DFT results

## Sm2SeCl4 in C2/c, #15
r2SCAN+rVV10 shifted to the HSE06 gap results
index of refraction for b-polarized light (589 nm): 2.15
n(589 nm) at 8° from the a axis: 2.17
n (λ = 589 nm, E nearly ⊥ ab): 2.25